Calculated properties

RbAuPo (space group P63/mmc) (species: Po, start: crystal) was studied in DFT (r2SCAN), where its maximum weight loss as Po equals 42.5 %. Within DFT (PBEsol), cubic tantalum(IV) carbide (+2.4% uniaxial strain parallel to [001]) is found to have a computed E_gap of 0.0 eV.